Simulation summary

- K2SeBr6 (P4/mnc): r²SCAN+rVV10 with HSE06 band edges n-type doping limit (E_CBM − EF) 0.59 eV